Computed values

Cd2ZnS3 (Imm2) / HSE06 / largest eigenvalue of the κ_l tensor at 300 K (HSE06 + BTE) 12.84 W/m·K
ZnCuF₄ (C2/m), temperature: 300 / HSE06 (remark: without scattering by spins) / largest eigenvalue of the κ_l tensor at 300 K (HSE06 + BTE) 6.85 W/m·K / directionally averaged lattice thermal conductivity κ_L of the isotopically pure crystal at 300 K from the HSE06 phonon BTE 5.54 W/m·K / κ_ph(300 K) along a from HSE06 Boltzmann transport calculations 5.26 W/m·K / HSE06-BTE κ_l ∥ b at 300 K 5.81 W/m·K / c-axis κ_l at T = 300 K obtained by solving the BTE at the HSE06 level 5.19 W/m·K